{"compound": "hexagonal IrB₃", "space_group": "P6₃/mmc", "method": "r2SCAN meta-GGA", "shear modulus [GPa]": 136, "Young's modulus [GPa]": 354, "Poisson ratio": 0.30, "density [g/cm³]": 10.9, "hydrostatic bulk modulus [GPa]": 286, "universal anisotropy index": 0.64}
{"compound": "monoclinic Ga₂Se₂S", "space_group": "Cc", "method": "r2SCAN meta-GGA", "remark": "signs depend on the cell's orientation", "piezoelectric strain coefficient (d31) [pC/N]": -2.0, "piezoelectric strain coefficient (d32) [pC/N]": -0.2, "piezoelectric strain coefficient (d33) [pC/N]": 1.2, "piezoelectric strain coefficient (d35) [pC/N]": -4.7}
{"compound": "I41/a ZrGeO4(001) on P63/mmc SrIn2P2(0001)", "method": "r2SCAN+rVV10", "work of separation [J/m²]": 0.80, "shortest distance across [Å]": 2.25, "interface dipole [eV]": -0.04}
{"compound": "K3ZnF6", "space_group": "P-1", "method": "DFT (PBEsol)", "lowest optical phonon at the zone centre (negative if imaginary) [cm⁻¹]": 42.69}
{"compound": "monoclinic V₂Bi₄O₁₁", "space_group": "Cm", "method": "r2SCAN meta-GGA", "highest phonon frequency [cm-1]": 974, "highest longitudinal phonon frequency at gamma [cm-1]": 959}
{"compound": "tetragonal AlIn₂Hf₃", "space_group": "P4/mmm", "method": "DFT (PBEsol)", "energy of formation [eV per atom]": -0.28}
{"compound": "triclinic BiSb₃Nb₄O₁₆", "space_group": "P1", "method": "DFT (PBEsol)", "remark": "doubtful: the cell isn't fully relaxed", "mean electron mass [electron masses]": 1.39}
{"compound": "rhombohedral In₃PbRb₃O₈", "space_group": "R3̄m", "method": "r2SCAN meta-GGA", "electron mass (in the ab plane) [m_e]": 0.34, "electron mass (along c) [m_e]": 0.54}